When TiTa4Fe5 (space group P4/mmm) is calculated with DFT (r2SCAN) (remark: doubtful), the net magnetization is 0.53 Bohr magnetons per atom.
We ran r2SCAN+U on La2ScVO6 (space group P21/c, monoclinic) and found that its Néel temperature is 20 K, its MFA critical temperature Tc is 26 K, its θCW is -21 K, its bandwidth of the spin-wave dispersion is 7.9 meV, its largest spin-wave velocity is 3.6 km/s and its slowest magnon speed is 2.6 km/s.
We ran r2SCAN+rVV10 on KOsBr6 (space group R-3m, rhombohedral) and found that its nearest-neighbour bond length d(Os–Br) is 2.46 Å and its nearest-neighbour bond length d(K–Br) is 3.51 Å.
When Y3Ni2Al6 (space group Im-3m, cubic) is calculated with DFT (r2SCAN), the number of electrons per f.u. not assigned to any atom is 0.30.